Computed values

| Compound | Method | Theoretical lowest direct bandgap [eV] |
|---|---|---|
| tetragonal PTO | HSE06 hybrid DFT | 3.883 |